Simulation summary

[r²SCAN] InVSe2 in P-6m2: unit cell volume (Z = 1) = 86.55 Å³
[WC] InAuNiSn in P3m1: unit cell volume = 77.01 Å³, number of formula units Z = 1
[MS2] cubic silicon nitride: unit-cell volume (56 atoms) = 460.7 Å³
[r2SCAN+rVV10] triclinic CH9P2O2N in P1: unit cell volume = 155.5 Å³, number of formula units Z = 1, volume per atom = 10.37 Å³